DFT results

[r2SCAN meta-GGA] tetragonal Mg2Ag3 (I4/mmm) (remark: metallic, and in good metals electrons carry most of the heat): K/G = 3.37, longitudinal sound velocity vL = 3.91 km s⁻¹, transverse acoustic velocity = 1.80 km s⁻¹, average sound velocity = 2.03 km s⁻¹, θD = 232 K, glass limit of κ_lat = 0.61 W m-1 K-1